First-principles data

Formula	Space group	Functional	Minimum wavelength for anomalous GVD in a waveguide [nm]
CdS	P63/mmc	r2SCAN+D4 with the gap of HSE06	786
chalcopyrite CuGaTe2	I-42d	MPB, on r2SCAN+rVV10 with the gap of HSE06	1041
orthorhombic SrCaSn2O6	Pmc2_1	MPB, on r2SCAN with the gap of HSE06	647